Within MEAM (force field), Cu3Au-type PtCu₃ (+1% [110] uniaxial strain) is found to have a lowest q = 0 optical phonon frequency ν_opt (minus sign if imaginary) of 105.0 cm⁻¹. Within r2SCAN, Cm(CN₂)F (Cmcm, no. 63) is found to have an E_hull of 0.0 meV/atom, an energy of cohesion of 6.11 eV atom⁻¹, a crystal density of 8.22 g/cm3, a net magnetic moment of 0.00 μB per formula unit and a DFT+SOC formation energy of -1.726 eV atom⁻¹. Within r2SCAN+SOC, p-type transport in barium bismuth scandium oxide (Ba₂BiScO₅) (Cmc2₁, no. 36) (remark: The holes are so heavy that they may hop rather than move in bands, which the calculation assumes) is found to have a maximum S²σ/τ at 300 K of 12 ×10¹⁰ W/(m K² s), a maximum S²σ/τ at 600 K of 17 ×10¹⁰ W/(m K² s) and a maximum S²σ/τ at 900 K of 17 ×10¹⁰ W/(m K² s). Within PBEsol, zirconium aluminum oxide (Zr₆AlO) (R3̄, no. 148) is found to have a V/N of 19.1 Å³ per atom.